Crystal	Symmetry	Theory	Result
Nb<sub>3</sub>Mn<sub>3</sub>Ge<sub>2</sub>Si	P-62m	DFT (r2SCAN)	elastic constant (C11) 282 GPa; elastic constant (C12) 85.0 GPa; elastic constant (C13) 114 GPa; elastic constant (C33) 239 GPa; elastic constant (C44) 130 GPa
Mn<sub>2</sub>As<sub>3</sub>	C2/m	DFT (r2SCAN)	elastic constant (C11) 95.3 GPa; elastic constant (C12) 40.7 GPa; elastic constant (C13) 27.8 GPa; elastic constant (C22) 106 GPa; elastic constant (C23) 45.4 GPa; elastic constant (C33) 144 GPa